{"compound": "rhombohedral K5AuP2 (11-20)", "space_group": "R-3m", "system": "8.3-Å-thick slab", "method": "vdW-DF2", "electron work function [eV]": 2.14}
{"compound": "monoclinic CaGeTe2", "space_group": "Pm", "method": "DFT-r2SCAN", "Kurtz–Perry effective second-harmonic generation coefficient dKP [pm/V]": 390, "maximum second-order NLO coefficient d for co-polarized fundamental and SH waves [pm/V]": 664, "Miller coefficient [pm/V]": 0.247}
{"compound": "CsHg2MnCl8", "space_group": "P-1", "method": "r2SCAN+U+rVV10", "magnetic moment [μ_B/atom]": 0.00}
{"compound": "NbRh", "space_group": "Pmma", "system": "(001) surface, ending in Nb over 2 Rh", "method": "DFT-r2SCAN", "electron work function [eV]": 4.34}
{"compound": "BaMnSnSe4", "space_group": "Fdd2", "method": "r2SCAN+rVV10", "Pugh ratio (K/G)": 2.14, "longitudinal acoustic velocity [km s⁻¹]": 3.27, "transverse sound velocity [km s⁻¹]": 1.75, "average elastic wave velocity vm [km s⁻¹]": 1.96, "T_Debye [K]": 187, "minimum phonon thermal conductivity [W/mK]": 0.39}
{"compound": "NaCuTe", "space_group": "P4/nmm", "method": "DFT-HSE06", "theoretical minimum direct band gap [eV]": 1.68, "theoretical band gap including spin-orbit coupling [eV]": 1.46, "theoretical smallest same-k valence-to-conduction gap with SOC [eV]": 1.46}
{"compound": "MgFeB4", "space_group": "Pbam", "method": "DFT-r2SCAN", "fractional change in magnetic moment per fractional change in volume": 2.02, "inverse volume compressibility [GPa]": 204}
{"compound": "monoclinic CrSb2S6", "space_group": "C2/m", "system": "temperature: 600 K", "method": "r2SCAN+rVV10", "upper cut-off frequency enclosing 50% of the integrated spectral thermal conductivity κ(ω) for 100 nm grains [1/cm]": 60, "upper cut-off frequency enclosing 90% of the integrated spectral thermal conductivity κ(ω) for 100 nm grains [1/cm]": 130}
{"compound": "KLiUSe3", "space_group": "Cmcm", "method": "r2SCAN+rVV10", "local magnetic moment on U [Bohr magnetons]": 2.04}
{"compound": "melt-quenched amorphous (Al2O3)0.333(GeO2)0.667", "method": "r2SCAN+rVV10", "remark": "a learned potential made the glass", "Cahill minimum lattice thermal conductivity at 300 K [W/mK]": 1.1, "high-temperature amorphous limit of thermal conductivity (Cahill–Pohl) [W/mK]": 1.2, "longitudinal elastic wave speed [km s⁻¹]": 5.53, "shear wave velocity [km s⁻¹]": 3.14}
{"compound": "triclinic Ni4Pt5", "space_group": "P1", "method": "DFT-r2SCAN", "orbital-resolved DOS at EF for Ni 3d (eV⁻¹ per Ni atom)": 0.78, "orbital-resolved DOS at EF for Pt 5d (eV⁻¹ per Pt atom)": 0.61}
{"compound": "monoclinic C14H12N2S4", "space_group": "P21/c", "method": "r2SCAN+rVV10", "avg. Bader vol. (C) [Å³]": 10.4, "avg. Bader vol. (H) [Å³]": 6.3, "avg. Bader vol. (N) [Å³]": 16.4, "avg. Bader vol. (S) [Å³]": 24.2}
{"compound": "MgZrAu", "space_group": "P-62m", "method": "DFT-r2SCAN", "bare intraband plasma frequency ħω_p [eV]": 3.06, "smallest principal value of unscreened ħω_p [eV]": 2.11, "lowest plasmon energy [eV]": 13.24, "plasmonic quality factor −ε1/ε2 at 633 nm": 0.45, "αs (opaque sample) [%]": 40, "luminous transmittance T_lum for a 10 nm thin film [%]": 28}
{"compound": "tetragonal Ga2BiP", "space_group": "I-42d", "method": "GW (G0W0 from HSE06)", "theoretical minimum direct band gap [eV]": 0.65, "Z factor at the valence band edge": 0.77, "Z(CBM)": 0.77}
{"compound": "triclinic C10H13Cl3S2Se", "space_group": "P-1", "method": "r2SCAN+rVV10", "avg. Bader vol. (C) [Å³]": 10.3, "avg. Bader vol. (H) [Å³]": 6.3, "avg. Bader vol. (Se) [Å³]": 23.7, "avg. Bader vol. (S) [Å³]": 22.1, "avg. Bader vol. (Cl) [Å³]": 31.2}
{"compound": "tetragonal Ta5NbRu2", "space_group": "I4/mmm", "method": "HISS", "compression modulus [GPa]": 253}